Simulation summary

[r²SCAN] Ti-Zn compound Ti3Zn5 [Cmmm]: elastic constant (C11) = 138 GPa, elastic constant (C12) = 103 GPa, elastic constant (C13) = 80.9 GPa, elastic constant (C22) = 144 GPa, elastic constant (C23) = 88.9 GPa, elastic constant (C33) = 153 GPa
[r2SCAN+rVV10] Ag2SiF7 [C2/c]: elastic constant (C46) = -3.8 GPa
[r2SCAN+U] MgSc2MoO6 [P1]: elastic constant (C45) = 1.4 GPa, elastic constant (C46) = 4.0 GPa, elastic constant (C56) = 2.9 GPa
[r²SCAN] WMoSi4 (tungsten molybdenum silicide) [C2/m]: elastic constant (C44) = 211 GPa, elastic constant (C55) = 209 GPa, elastic constant (C66) = 216 GPa, elastic constant (C15) = 13.7 GPa, elastic constant (C25) = -7.3 GPa, elastic constant (C35) = 29.7 GPa
[r2SCAN+rVV10] Y5BiTe5 (yttrium bismuth telluride) [C2/m]: elastic constant (C44) = 20.4 GPa, elastic constant (C55) = 44.9 GPa, elastic constant (C66) = 20.8 GPa, elastic constant (C15) = -16.6 GPa, elastic constant (C25) = 0.8 GPa, elastic constant (C35) = 17.6 GPa
[r2SCAN+U] CoFeO5P [Pnma]: elastic constant (C44) = 77.3 GPa, elastic constant (C55) = 54.2 GPa, elastic constant (C66) = 55.1 GPa
[r2SCAN+rVV10] C24H18BrCo2KO8 [P-1]: elastic constant (C11) = 39.3 GPa, elastic constant (C12) = 9.8 GPa, elastic constant (C13) = 12.3 GPa, elastic constant (C22) = 24.1 GPa, elastic constant (C23) = 16.8 GPa, elastic constant (C33) = 22.3 GPa
[r²SCAN] Cu9Zn2Ga [P4/mmm]: elastic constant (C11) = 173 GPa, elastic constant (C12) = 137 GPa, elastic constant (C13) = 137 GPa, elastic constant (C33) = 170 GPa, elastic constant (C44) = 86.3 GPa, elastic constant (C66) = 81.2 GPa
[r2SCAN+rVV10] nitrosyl fluoride (NOF) [P212121]: elastic constant (C11) = 16.2 GPa, elastic constant (C12) = 5.6 GPa, elastic constant (C13) = 6.5 GPa, elastic constant (C22) = 21.4 GPa, elastic constant (C23) = 10.2 GPa, elastic constant (C33) = 19.7 GPa
[r²SCAN] NdScGe (neodymium scandium germanide) [I4/mmm]: elastic constant (C11) = 124 GPa, elastic constant (C12) = 45.5 GPa, elastic constant (C13) = 37.6 GPa, elastic constant (C33) = 152 GPa, elastic constant (C44) = 42.3 GPa, elastic constant (C66) = 68.5 GPa
[r²SCAN] Pr4N2Se3 [C2/c]: elastic constant (C46) = 9.4 GPa
[r2SCAN+rVV10] MnSiTe3 [R-3]: elastic constant (C15) = -2.1 GPa
[r²SCAN] La-Rh-Au compound La2Rh2Au [Cmmm]: elastic constant (C11) = 123 GPa, elastic constant (C12) = 56.1 GPa, elastic constant (C13) = 74.8 GPa, elastic constant (C22) = 102 GPa, elastic constant (C23) = 51.5 GPa, elastic constant (C33) = 135 GPa
[r²SCAN] Am6ZrO12 (americium zirconium oxide) [R-3]: elastic constant (C15) = 3.1 GPa
[r²SCAN] Ca-Au-Ga-Al compound Ca2Au4GaAl3 [P-4m2]: elastic constant (C11) = 128 GPa, elastic constant (C12) = 50.8 GPa, elastic constant (C13) = 77.7 GPa, elastic constant (C33) = 131 GPa, elastic constant (C44) = 28.3 GPa, elastic constant (C66) = 21.6 GPa
[r²SCAN] Ca3Zn3Ga [C2/m]: elastic constant (C11) = 64.1 GPa, elastic constant (C12) = 29.3 GPa, elastic constant (C13) = 30.6 GPa, elastic constant (C22) = 71.8 GPa, elastic constant (C23) = 25.6 GPa, elastic constant (C33) = 70.0 GPa
[r²SCAN] PtIn6Si2O9 [Fm-3m]: elastic constant (C11) = 201 GPa, elastic constant (C12) = 121 GPa, elastic constant (C44) = 82.9 GPa
[r2SCAN+rVV10] YScTe (yttrium scandium telluride) [P4/nmm]: elastic constant (C11) = 112 GPa, elastic constant (C12) = 67.7 GPa, elastic constant (C13) = 41.7 GPa, elastic constant (C33) = 132 GPa, elastic constant (C44) = 47.2 GPa, elastic constant (C66) = 80.3 GPa
[r²SCAN] Y-Mg-Pt compound Y2MgPt2 [Immm]: elastic constant (C44) = 25.7 GPa, elastic constant (C55) = 29.4 GPa, elastic constant (C66) = 41.5 GPa
[r2SCAN+rVV10] C10H11BrN4 [P-1]: elastic constant (C44) = 9.1 GPa, elastic constant (C55) = 4.5 GPa, elastic constant (C66) = 5.0 GPa, elastic constant (C14) = 0.2 GPa, elastic constant (C15) = -1.7 GPa, elastic constant (C16) = -1.4 GPa
[r²SCAN] Sr2AlIrO6 [Fm-3m]: elastic constant (C11) = 316 GPa, elastic constant (C12) = 126 GPa, elastic constant (C44) = 106 GPa
[r²SCAN] cubic caesium perchlorate [F-43m]: elastic constant (C11) = 29.4 GPa, elastic constant (C12) = 5.4 GPa, elastic constant (C44) = 4.8 GPa
[r²SCAN] Ca-Ir-Sn compound Ca2Ir2Sn3 [C2/m]: elastic constant (C46) = -0.2 GPa
[r²SCAN] Bi6ZnO8(SO4)2 [C2]: elastic constant (C46) = -2.9 GPa